Calculated properties

crystal  symmetry  case  method  median mean free path of heat carriers [nm]  median phonon group velocity (heat-carrying modes) [km s⁻¹]  median relaxation time of heat-carrying phonons [ps]
CaFeO2Cl  C2/m  at 600 K  r2SCAN+U  8.9  2.9  2.8
lithium orthogermanate  Cmcm, no. 63  at 600 K  r2SCAN  13  3.9  3.1
lanthanum orthoniobate  I4₁/a, no. 88  at 600 K  r2SCAN  3.4  2.6  1.1
Sr₂Pd₂In  C2/c, no. 15  at 300 K  r2SCAN  15  1.7  7.8
Cr3Se3S  Cm  at 300 K  r2SCAN  23  2.5  9.0
MgZnGe₂O₆  C2/c, no. 15  at 600 K  r2SCAN  18  3.4  3.9
PdPtTeO₆  P3̄1c, no. 163  at 300 K  r2SCAN  84  2.7  28
Ba₄Nb₂WO₁₂  R3m, no. 160  at 600 K  r2SCAN  6.4  2.6  2.0
In2TeSe2  I41md  at 300 K  r2SCAN+rVV10  46  1.2  37
Zn2AlO2N  Cmc21  at 600 K  r2SCAN  93  3.3  22
BaPdV₂O₈  P3̄, no. 147  at 600 K  r2SCAN  2.8  2.3  1.5
MgGa2SiN4  I-42m  at 300 K  r2SCAN  300  5.0  50
molybdenum sulfoselenide  P6̄m2, no. 187  at 300 K  r2SCAN+rVV10  150  3.3  34
La3BeAlS7  P63  at 600 K  r2SCAN  28  2.6  8.1
α-copper(II) orthovanadate  P1̄, no. 2  at 600 K  r2SCAN  3.5  2.3  1.5
Sm₂ReO₅  P4/n, no. 85  at 300 K  r2SCAN  40  2.5  15
Ca₃Ga₂Sn₂SiO₁₂  I4₁/acd, no. 142  at 600 K  r2SCAN  25  3.5  5.9
Mg3BN3  P4/mmm  at 300 K  r2SCAN  13  4.6  2.9
SrFe₂OS₂  Pmmn, no. 59  at 300 K  r2SCAN  34  2.5  11
CdGeAsP  Cc, no. 9  at 600 K  r2SCAN  110  2.4  41
BaTiTeO₆  P3̄1c, no. 163  at 300 K  r2SCAN  21  2.6  9.3
LaInPO  R3̄m, no. 166  at 600 K  r2SCAN  47  2.5  17
Mg₄VO₅  I4/m, no. 87  at 300 K  r2SCAN+U  71  5.4  11
rock salt manganese mononitride  Fm3̄m, no. 225  at 300 K  r2SCAN  36  4.0  8.7